First-principles data

Compound, Space group, Method, Remark, Result
Rb5CuSb2, R-3m, hybrid DFT (HSE06), -, cell volume (hexagonal axes) 976.0 Å³; number of formula units Z 3; volume per atom 40.67 Å³
MnHgCl2, C2/m, hybrid DFT (HSE06), doubtful: it relaxed to a cell whose proportions differ from the given one's by over 8%, cell volume (8 atoms) 251.8 Å³; volume per atom 31.47 Å³
Al2La2Y, P4/mbm, DFT (r2SCAN), -, cell volume 304.1 Å³; number of formula units Z 2
GeN2Zn, R3m, DFT (LDA), -, cell volume (hexagonal axes) 135.9 Å³; number of formula units Z 3
In8PbSn, C2/m, HSE12, -, cell volume 542.9 Å³; number of atoms in the cell 20
antiperovskite OSnSr3, -, SOGGA11-X, -, cell volume 137.3 Å³; number of formula units Z 1
Sr2ZrPt3Sb4, P-4m2, DFT (r2SCAN), -, cell volume (10 atoms) 243.8 Å³
HNa2O5PZn, P2_1/c, DFT (r2SCAN), -, cell volume 469.2 Å³; number of formula units Z 4
BiKO3, R-3c, SevenNet-l3i5 (machine-learned potential), -, cell volume (hexagonal axes) 465.1 Å³; number of formula units Z 6
K3OCl, Pnma, DFT (r2SCAN), -, cell volume 534.8 Å³; number of formula units Z 4; volume per atom 26.74 Å³
Ti2RhAl5, C2/m, DFT (PBEsol), -, cell volume (Z = 2) 243.8 Å³
KVI3, Fddd, r²SCAN+U+rVV10, -, cell volume 3079 Å³; number of formula units Z 16; volume per atom 38.49 Å³
Pt2ScZn, Fm-3m, DFT (LDA), -, cell volume 241.7 Å³; number of atoms in the cell 16; volume per atom 15.11 Å³
simple cubic Sn, -, DFT (PBE), -, cell volume 29.31 Å³; number of atoms in the cell 1
InGa4N5, I-4m2, revPBE, -, cell volume 255.5 Å³; number of atoms in the cell 20
CN5Nb6, R32, r²SCAN+rVV10, -, cell volume (hexagonal axes) 392.0 Å³; number of atoms in the cell 36; volume per atom 10.89 Å³